As3 Ga2 In3 P2 (Cm)
functional: PBEsol
volume: 24.7 Å³/atom

Ni15 Si4 Ti1 (P4/mmm)
functional: r²SCAN
volume: 10.6 Å³/atom

Cu4 O4 S1 Te1 (P1)
functional: r2SCAN+rVV10
volume: 12.9 Å³/atom

F5 K1 Rb5 (C2/m)
functional: r2SCAN+rVV10
volume: 24.3 Å³/atom